Calculated properties

[DFT-r2SCAN] Al7GaN4P4 (P1): unit-cell volume (16 atoms) = 237.1 Å³, volume per atom = 14.82 Å³
[DFT-r2SCAN] Ta4Fe3 (P6/mmm): volume of the unit cell = 104.9 Å³, number of atoms in the cell = 7
[MACE-MPA-0 (machine-learned potential)] NiAl3 (Pnma): conventional cell volume = 232.7 Å³, number of formula units Z = 4, volume per atom = 14.54 Å³
[DFT-r2SCAN] Sr15SiO16 (R3m): unit cell volume (hexagonal axes) = 1646 Å³, number of formula units Z = 3